NOP (space group I-43m, cubic) / a learned potential, at 300 K with vibrations, on a structure that the potential relaxed and DFT didn't / V(300 K) from an ML potential including phonons 17.80 Å³ per atom
Bi3NaS4 (space group C2/m, monoclinic) / r²SCAN+rVV10, from the Fermi surface / average unscreened plasma frequency 4.07 eV
Na2BeO2 (space group P21/c) / r2SCAN meta-GGA / hole effective mass mh* at 8° to the [10−1] axis 8.8 m_e / hole effective mass along the b axis 28 m_e / hole effective mass mh* at 22° to the [101] axis 39 m_e
CrPd2Cu6 (space group C2/m) / MACE-MPA-0 (machine-learned potential) / GH 47.93 GPa / Hill-averaged Young's modulus 128.6 GPa / Voigt-Reuss-Hill Poisson ratio ν_VRH 0.342 / longitudinal wave speed cL in a polycrystal 4.694 km/s / isotropic aggregate VS 2.300 km/s / Debye temperature derived from elastic moduli 325.8 K
AuCV3 (space group Pm-3m, cubic) / r2SCAN meta-GGA / C11 409 GPa / C12 85.2 GPa / C44 110 GPa
Ni3Sn (space group I4/mmm, tetragonal), -1% biaxial strain in the (110) plane / DFT (PBEsol) (remark: without LO-TO splitting) / top zone-centre optical mode 268 cm-1
C22H32CoN2O10 (space group P1, triclinic) / r²SCAN+rVV10 / nearest-neighbour H–O distance 0.98 Å / nearest-neighbour H–C distance 1.08 Å / nearest-neighbour C–O distance 1.25 Å / dNN(C–C) 1.38 Å / nearest-neighbour N–C distance 1.47 Å / nearest-neighbour Co–O distance 2.07 Å
FeGa2Pd9 (space group P4/mmm, tetragonal) / r2SCAN meta-GGA / magnetic moment per atom 0.00 μ_B/atom
chlorapatite (Ca5ClO12P3) (space group P6_3/m, hexagonal) / r²SCAN shifted to the HSE06 gap / ordinary refractive index at 589 nm 1.70 / refractive index n in the crystallographic c direction at λ = 589 nm 1.71; vs expt.: refractive index = 1.668 (chlorapatite, at 589 nm, in the basal plane, natural mineral), refractive index = 1.665 (chlorapatite, hexagonal, at 589 nm, along c)
CdO5PTl (space group C2/c, monoclinic) / HSE06 hybrid DFT / theoretical band-gap energy 2.74 eV
ordered RbLiZn0.5Cd0.5Se2 (space group C222, orthorhombic) / DFT (PBEsol) / effective mass of electrons 0.18 m_e
L10 FeNi (space group P4/mmm, tetragonal) / r2SCAN meta-GGA / mean vibrational wavenumber of the Fe sublattice 208 cm-1 / mean vibrational wavenumber of the Ni sublattice 206 cm-1
CuGeLa3Se7 (space group P6_3, hexagonal) / B3LYP / enthalpy of formation -1.62 eV/atom
Al6Ge5 (space group R-3c, rhombohedral), XPS Ge 3d5/2 signal / HSE06 hybrid DFT / BE relative to the VBM 28.20 eV
IrTe6V2 (space group C2/m, monoclinic) / MACE-MPA-0 (machine-learned potential) / enthalpy of formation -0.26 eV/atom
InMg4Sn3Sr2 (space group P-4m2, tetragonal) / r2SCAN meta-GGA / Im ε_inter at ħω = 0.5 eV 9.1 / Im ε_inter at ħω = 0.75 eV 11 / Im ε_inter at ħω = 1 eV 8.3 / Im ε_inter at ħω = 1.25 eV 13 / Im ε_inter at ħω = 1.5 eV 13 / Im ε_inter at ħω = 2 eV 15